Calculated properties

According to PET-OMat-S (machine-learned potential), Zr4NiPdGe2Si2 (Cm) has a G_VRH of 73.96 GPa, a modulus of elasticity (Hill average) of 189.5 GPa, a VRH Poisson's ratio of 0.281, a vL (polycrystal) of 5.849 km/s, a S-wave velocity of the polycrystalline material of 3.228 km/s and a Debye temperature from elastic wave velocities of 415.6 K. According to MACE-MPA-0 (machine-learned potential), rhombohedral barium cerium oxide Ba₃Ce₄O₉ (R3) has a G_VRH of 32.95 GPa, a modulus of elasticity (Hill average) of 86.58 GPa, a single-crystal elastic constant C11 of 134.1 GPa, a single-crystal elastic constant C12 of 61.47 GPa, a single-crystal elastic constant C13 of 45.22 GPa and a single-crystal elastic constant C33 of 127.8 GPa. At the MACE-MPA-0 (machine-learned potential) level, rhombohedral Hf₅CN₄ (R-3m) shows a G_VRH of 150.4 GPa, a modulus of elasticity (Hill average) of 381.3 GPa, a single-crystal elastic constant C11 of 474.5 GPa, a single-crystal elastic constant C12 of 173.4 GPa, a single-crystal elastic constant C13 of 182.3 GPa and a single-crystal elastic constant C33 of 438.6 GPa. According to SevenNet-0 (machine-learned potential), Cu2Ga2SO3 (Cm) has a G_VRH of 29.22 GPa, a modulus of elasticity (Hill average) of 78.66 GPa, a VRH Poisson's ratio of 0.346, a vL (polycrystal) of 4.626 km/s, a S-wave velocity of the polycrystalline material of 2.246 km/s and a Debye temperature from elastic wave velocities of 324.5 K. According to MACE-MPA-0 (machine-learned potential), LaAgZn2 (Fm-3m) has a G_VRH of 15.74 GPa, a modulus of elasticity (Hill average) of 43.59 GPa, a single-crystal elastic constant C11 of 83.49 GPa, a single-crystal elastic constant C12 of 52.45 GPa, a single-crystal elastic constant C44 of 15.89 GPa and a VRH Poisson's ratio of 0.384. At the rVV10 level, C10Br8N2 (P21/c) shows a G_VRH of 4.58 GPa, a modulus of elasticity (Hill average) of 12.30 GPa and a VRH Poisson's ratio of 0.343. According to PET-MAD-S 1.6 (machine-learned potential), tetragonal Nb₂MoAl intermetallic (P4₂/mmc) has a G_VRH of 66.01 GPa, a modulus of elasticity (Hill average) of 174.4 GPa, a frequency of the highest optical mode at Γ in the computed cell of 332.9 cm⁻¹, a ΔE relative to the Fm-3m configuration of 4.849 meV/atom, a VRH Poisson's ratio of 0.321 and a vL (polycrystal) of 5.724 km/s. According to SevenNet-0 (machine-learned potential), orthorhombic scandium bismuth selenide Sc₅BiSe₄ (Immm) has a G_VRH of 21.95 GPa, a modulus of elasticity (Hill average) of 59.99 GPa, a VRH Poisson's ratio of 0.367, a vL (polycrystal) of 4.306 km/s, a S-wave velocity of the polycrystalline material of 1.975 km/s and a Debye temperature from elastic wave velocities of 236.0 K. At the PET-MAD-S 1.6 (machine-learned potential) level, tetragonal lead cadmium selenide PbCd₄Se₅ (I4/mmm) shows a G_VRH of 29.42 GPa, a modulus of elasticity (Hill average) of 75.52 GPa, a single-crystal elastic constant C11 of 91.56 GPa, a single-crystal elastic constant C12 of 44.49 GPa, a single-crystal elastic constant C13 of 34.77 GPa and a single-crystal elastic constant C33 of 113.0 GPa. At the SevenNet-l3i5+D3(BJ) (machine-learned potential) level, monoclinic potassium silver bromide K₂Ag₃Br₅ (C2/m) shows a G_VRH of 6.38 GPa, a modulus of elasticity (Hill average) of 17.64 GPa, a VRH Poisson's ratio of 0.383, a vL (polycrystal) of 2.678 km/s, a S-wave velocity of the polycrystalline material of 1.167 km/s and a Debye temperature from elastic wave velocities of 128.6 K. According to DFT-PBEsol, Ga2S3 (I41md) has a G_VRH of 18.11 GPa, a modulus of elasticity (Hill average) of 45.24 GPa, a single-crystal elastic constant C11 of 74.68 GPa, a single-crystal elastic constant C12 of 13.19 GPa, a single-crystal elastic constant C13 of 11.69 GPa and a single-crystal elastic constant C33 of 51.94 GPa. At the PET-OMat-S (machine-learned potential) level, rhombohedral InGa₃N₂As₂ (R3m) shows a G_VRH of 29.21 GPa, a modulus of elasticity (Hill average) of 77.56 GPa, a single-crystal elastic constant C11 of 102.3 GPa, a single-crystal elastic constant C12 of 49.18 GPa, a single-crystal elastic constant C13 of 56.64 GPa and a single-crystal elastic constant C33 of 165.5 GPa.